DFT results

Q: What does DFT (r2SCAN) give for Pd6Pt5Sn [Cmmm, #65]?
A: The energy of formation is -0.2 eV per atom.

Q: What does r²SCAN+rVV10 give for NaMg2AlTe4 [Pc, #7]?
A: The shear modulus is 10 GPa and the Young's modulus is 26 GPa.

Q: What does PET-OMat-S (machine-learned potential) give for ScNiAl5 [P4/mmm, #123]?
A: The volume is 16 Å³ per atom.

Q: What does DFT (r2SCAN) give for Bi2ScInO6 [R3, #146]?
A: The largest shear thickness coupling k2 is 53.1 %, the largest clamped film e31f is 5.26 C/m² and the largest harvesting figure is 47.6 GPa.

Q: What does DFT (r2SCAN) give for YRu2 [P6_3/mmc, #194]?
A: The magnetisation is 0.036 T and the spin polarisation at Fermi level is -11 %.

Task: estimate the hybrid DFT (HSE06) result for a nearest-neighbor F_O–F_O pair in bixbyite Y2O3.
Answer: net spin moment (charge +2) 0 μB, net spin moment (charge 0) 0 μB, net spin moment (charge -1) 1 μB and net spin moment (charge -2) 2 μB

Q: What does r²SCAN+U give for ZnVF5 [P21/c]?
A: The hole mass (along c) is 12 m_e.

Task: estimate the HSE06+D3 result for O1-NiO2 [P-3m1] (+2.25% shear strain between [11-20] and [1-100]) (remark: doubtful: the k-points may have missed a band edge, or a crossing of bands).
Answer: computed band gap 2.6 eV